Calculated properties

compound  space group  method  result
TaAu5  P2/m  r²SCAN  unit-cell volume 105.4 Å³; number of formula units Z 1
orthorhombic Fr2LiH3  #63  r²SCAN+rVV10  unit-cell volume 588.2 Å³; number of atoms in the cell 24
tetragonal HfMoSn  #107  OFR2  unit cell volume 113.1 Å³; number of formula units Z 2; volume per atom 18.85 Å³
monoclinic MgZn11Ga  #12  r²SCAN  cell volume (Z = 2) 396.2 Å³
tetragonal YHf2Rh3  #123  MS-B86bl  cell volume 109.2 Å³; number of atoms in the cell 6
cubic TaMn4Ru  #216  WC  volume of the unit cell (Z = 4) 290.9 Å³; volume per atom 12.12 Å³
tetragonal Sr2CoVO6  #123  MACE-MPA-0 (machine-learned potential)  volume of the conventional unit cell (10 atoms) 118.9 Å³
monoclinic RbNpCl4  #15  r²SCAN+rVV10  volume of the conventional unit cell (24 atoms) 747.6 Å³
trigonal ZnHfN2  #156  r²SCAN  unit cell volume (4 atoms) 48.20 Å³
gamma′-TaCo3  -  mBEEF  cell volume 45.65 Å³; number of formula units Z 1; volume per atom 11.41 Å³
beta-Mn-type Mo3Re2C  -  r²SCAN  volume of the conventional unit cell 328.6 Å³; number of formula units Z 4; volume per atom 13.69 Å³
Y3Al5O12 garnet  -  GGA-PBE  conventional cell volume 1774 Å³; number of atoms in the cell 160
HfMnCo4  F-43m  r²SCAN  conventional cell volume (Z = 4) 308.2 Å³
ZnTe  F-43m  RPBE+U+SOC  volume of the unit cell 242.2 Å³; number of atoms in the cell 8
monoclinic aluminium antimonate  #14  MACE-MPA-0 (machine-learned potential)  cell volume (12 atoms) 127.5 Å³
monoclinic Ag10P2S8I3Cl  #8  GGA-PBEsol  volume of the unit cell (48 atoms) 1065 Å³
Ta2Nb2CN3  Cm  r²SCAN  unit-cell volume (Z = 2) 174.4 Å³
cubic perovskite lead hafnium oxide  -  GGA-PBEsol  cell volume V (Z = 1) 69.88 Å³; volume per atom 13.97 Å³
orthorhombic CrNi5Rh2  #55  r²SCAN  unit cell volume (Z = 2) 187.8 Å³
monoclinic Zn2Ga2Sn2Bi5Sb  #5  HSE  cell volume V (24 atoms) 802.2 Å³
polar orthorhombic hafnium dioxide  #29  GGA-PBE  unit-cell volume 136.7 Å³; number of atoms in the cell 12; volume per atom 11.39 Å³
monoclinic Ba3Co3O8  #11  r²SCAN+U  volume of the unit cell (28 atoms) 393.1 Å³
monoclinic Hf5TaC4  #12  r²SCAN  volume of the unit cell 288.6 Å³; number of formula units Z 2; volume per atom 14.43 Å³
BeP2N4  I-42d  r²SCAN  cell volume 238.6 Å³; number of atoms in the cell 28